Simulation summary

film of tetragonal LaOF(001) on cubic BaSe(100)
functional: r²SCAN+rVV10
work of separation: 0.697 J/m²
shortest distance across: 2.52 Å
interface dipole: 0.577 eV

film of hexagonal BN(0001) on tetragonal AlInAs2(100) [zincblende (110)]
functional: r²SCAN+rVV10
work of separation: 0.263 J/m²
shortest distance across: 3.41 Å
interface dipole: -0.311 eV